First-principles data

Task: estimate the r²SCAN+rVV10 result for SnGe3O6 [R3, rhombohedral] (at 0.5 GPa).
Answer: lowest optical phonon at the zone centre (negative if imaginary) 133.4 cm⁻¹

Task: estimate the HSE06 result for In4N2PAs [Pm, monoclinic] (+4.5% shear strain between [010] and [001]).
Answer: lowest optical phonon at the zone centre (negative if imaginary) 43.82 cm⁻¹

Q: What does r2SCAN give for LaYTa2O8 [P2] (-2.4% biaxial strain in the (001) plane)?
A: The lowest optical phonon at the zone centre (negative if imaginary) is 109.9 cm⁻¹, the mean electronic relative permittivity is 4.369 and the long-wavelength refractive index (mean over directions) is 2.090.

Q: What does PBEsol give for BaPt3 [R-3m, rhombohedral]?
A: The lowest optical phonon at the zone centre (negative if imaginary) is 25.68 cm⁻¹, the resistivity from phonons at 300 K (in the basal plane) is 10.00 μΩ cm, the resistivity from phonons at 300 K (along c) is 155.5 μΩ cm, the electron-phonon coupling constant λ is 0.347 and the electrons' mean free path at 300 K is 10.09 nm.

Task: estimate the HSE12s result for Fe2P-type Pd2Ge (-3% biaxial strain in the (0001) plane).
Answer: lowest optical phonon at the zone centre (negative if imaginary) 65.79 cm⁻¹

Task: estimate the r2SCAN result for GaAlB2P4 [Pm, monoclinic] (-2.4% biaxial strain in the (100) plane, other dimensions held).
Answer: lowest optical phonon at the zone centre (negative if imaginary) 85.79 cm⁻¹

Task: estimate the PBEsol result for LaBiCu2O2Te2 [P4mm, tetragonal].
Answer: lowest optical phonon at the zone centre (negative if imaginary) 37.57 cm⁻¹

Q: What does HSE06 give for CdAs2 [I4122, tetragonal] (-2.25% uniaxial strain along [110], other dimensions held)?
A: The lowest optical phonon at the zone centre (negative if imaginary) is 52.36 cm⁻¹.

Q: What does PBEsol give for Ag4Pb2S2Te3Se [P1, triclinic] (on the lattice of Ag4Sn2S2Te3Se)?
A: The lowest optical phonon at the zone centre (negative if imaginary) is 27.30 cm⁻¹.

Q: What does PBEsol give for YGa2AlN4 [Pmm2, orthorhombic] (on the lattice of ScGa2AlN4)?
A: The lowest optical phonon at the zone centre (negative if imaginary) is 101.2 cm⁻¹, the mean electronic relative permittivity is 6.235 and the long-wavelength refractive index (mean over directions) is 2.497.

Task: estimate the PBEsol result for MgLu3N [Pm-3m].
Answer: lowest optical phonon at the zone centre (negative if imaginary) 89.97 cm⁻¹

Task: estimate the r2SCAN result for Cd2Hg4STe5 [P3m1] (+1.5% uniaxial strain along [1-100]).
Answer: lowest optical phonon at the zone centre (negative if imaginary) 12.73 cm⁻¹

Q: What does r2SCAN give for Sr2MgS3 [P-3m1]?
A: The lowest optical phonon at the zone centre (negative if imaginary) is 90.80 cm⁻¹.

Q: What does PBEsol give for tetragonal LaVO4 [I41/amd]?
A: The lowest optical phonon at the zone centre (negative if imaginary) is 82.39 cm⁻¹.

Task: estimate the r2SCAN result for SrPdZn4 [P-6m2].
Answer: lowest optical phonon at the zone centre (negative if imaginary) 75.44 cm⁻¹

Task: estimate the GFN1-xTB (tight binding) result for CoSi2 [I4/mcm, tetragonal] (at 6 GPa).
Answer: lowest optical phonon at the zone centre (negative if imaginary) 87.93 cm⁻¹

Q: What does LDA give for orthorhombic SnSe [Pnma, orthorhombic]?
A: The lowest optical phonon at the zone centre (negative if imaginary) is 31.62 cm⁻¹.

Task: estimate the HSE06 result for CoZnSn2O6 [R3].
Answer: lowest optical phonon at the zone centre (negative if imaginary) 123.0 cm⁻¹

Task: estimate the PBEsol result for LiO8 [Cm] (at 6 GPa).
Answer: lowest optical phonon at the zone centre (negative if imaginary) -34.24 cm⁻¹

Q: What does PBEsol give for HfTaSi2CGe3 [Cm, monoclinic]?
A: The lowest optical phonon at the zone centre (negative if imaginary) is 67.47 cm⁻¹.

Q: What does r2SCAN give for TaMnRu2 [P4/mmm]?
A: The lowest optical phonon at the zone centre (negative if imaginary) is 128.2 cm⁻¹.

Q: What does LDA give for HfZrS3Se [Pm, monoclinic]?
A: The lowest optical phonon at the zone centre (negative if imaginary) is 67.54 cm⁻¹.

Task: estimate the PBEsol result for Zn4SSeTe2 [Amm2, orthorhombic].
Answer: lowest optical phonon at the zone centre (negative if imaginary) 43.51 cm⁻¹

Q: What does PBEsol give for PtGaGe [F-43m, cubic]?
A: The lowest optical phonon at the zone centre (negative if imaginary) is 163.1 cm⁻¹ and the electrons' mean free path at 300 K is 8.301 nm.

Task: estimate the PBEsol result for MoPtZn [P4mm].
Answer: lowest optical phonon at the zone centre (negative if imaginary) 70.76 cm⁻¹, resistivity from phonons at 300 K (in the basal plane) 23.39 μΩ cm, resistivity from phonons at 300 K (along c) 30.65 μΩ cm, electron-phonon coupling constant λ 0.600 and electrons' mean free path at 300 K 6.153 nm

Q: What does PET-OMat-S (machine-learned potential) give for LaCuSi [P63/mmc, hexagonal] (-3% uniaxial strain along [11-20])?
A: The lowest optical phonon at the zone centre (negative if imaginary) is 75.77 cm⁻¹.

Q: What does SevenNet-0 (machine-learned potential) give for Zr2Sn [Cmmm, orthorhombic]?
A: The lowest optical phonon at the zone centre (negative if imaginary) is 64.33 cm⁻¹.

Task: estimate the optB86b-vdW result for HfRuCoAl [F-43m, cubic].
Answer: lowest optical phonon at the zone centre (negative if imaginary) 194.8 cm⁻¹

Q: What does HSE06 give for In3GaP2Sb2 [R3m, rhombohedral]?
A: The lowest optical phonon at the zone centre (negative if imaginary) is 33.49 cm⁻¹.

Experiment gives unstrained MgSe (halite type, Fm-3m) a refractive index of 2.48 (at 589 nm). Experiment gives unstrained MgSe (rock-salt, Fm-3m) an electronic permittivity of 5.95.
Task: estimate the GAM result for MgSe [P42/mnm, tetragonal] (+1.6% biaxial strain in the (100) plane).
Answer: lowest optical phonon at the zone centre (negative if imaginary) 26.98 cm⁻¹, mean electronic relative permittivity 4.382 and long-wavelength refractive index (mean over directions) 2.093

Task: estimate the r2SCAN result for alpha-Ti [P63/mmc, hexagonal] (+1% uniaxial strain along [11-20], other dimensions held).
Answer: lowest optical phonon at the zone centre (negative if imaginary) 147.1 cm⁻¹

Q: What does rVV10 give for HfRe3S6Te2 [P3m1, trigonal]?
A: The lowest optical phonon at the zone centre (negative if imaginary) is 12.27 cm⁻¹.